{"compound": "NiTiCl6", "space_group": "R-3", "method": "r2SCAN+U", "calculated min. direct gap [eV]": 2.13}